Calculated properties

We ran PET-MAD-S 1.6 (machine-learned potential) on Cu (Fm-3m) and found that its volume of the unit cell (4 atoms) is 45.85 Å³. When MgCoO2 (Fd-3m) is calculated with r²SCAN+U, the conventional cell volume (Z = 16) is 608.0 Å³. When lead cadmium sulfide (PbCd₄S₅) (R3m) is calculated with r2SCAN, the volume of the unit cell (hexagonal axes, 30 atoms) is 815.2 Å³. We ran r2SCAN on Ba2PN3 (Cmcm) and found that its volume of the conventional unit cell (24 atoms) is 414.2 Å³. When chalcopyrite lithium gallium telluride is calculated with HSE06, the volume of the conventional unit cell is 480.6 Å³, the number of atoms in the cell is 16 and the volume per atom is 30.04 Å³. When rubidium lutetium niobium oxide (Rb₃LuNb₂O₈) (P-3m1) is calculated with r2SCAN, the volume of the conventional unit cell is 258.0 Å³, the number of formula units Z is 1 and the volume per atom is 18.43 Å³. We ran LDA on hafnium titanium selenide (HfTiSe₄) (P2/m) and found that its conventional cell volume is 128.9 Å³ and its number of formula units Z is 1. When iridium zinc germanide (IrZn₂Ge) (P6₃/mmc) is calculated with PBEsol, the volume of the unit cell (Z = 2) is 121.9 Å³ and the volume per atom is 15.23 Å³. When Ba2LuO3F (P4/nmm) is calculated with r2SCAN, the volume of the unit cell (Z = 2) is 252.3 Å³. We ran r2SCAN on ZrTiIn2 (P4/mmm) and found that its unit cell volume is 82.68 Å³, its number of formula units Z is 1 and its volume per atom is 20.67 Å³. We ran r2SCAN on FrK2PdF5 (P4/mbm) and found that its volume of the unit cell is 340.0 Å³ and its number of atoms in the cell is 18. When In₂Al₄N₅As (P3m1) is calculated with r²SCAN+D4, the unit cell volume is 163.5 Å³ and the number of formula units Z is 1. When W3MoSi8 (P2/m) is calculated with PBE, the unit cell volume (12 atoms) is 164.3 Å³ and the volume per atom is 13.69 Å³. When CrSbS₂ (C2/m) is calculated with HSE06, the unit cell volume is 166.9 Å³ and the number of formula units Z is 2. We ran optB86b-vdW on bismuth telluride (Bi₃Te₄) (R-3m) and found that its unit cell volume (hexagonal axes) is 720.9 Å³ and its number of formula units Z is 3. We ran HISS on intermetallic AlW₄ (I4/m) and found that its unit cell volume (10 atoms) is 154.5 Å³ and its volume per atom is 15.45 Å³.